Simulation summary

r2SCAN+rVV10 gives RbBe$_2$PuCl$_8$ in R$\bar{3}$ a magnetic moment per formula unit of 5.00 μB.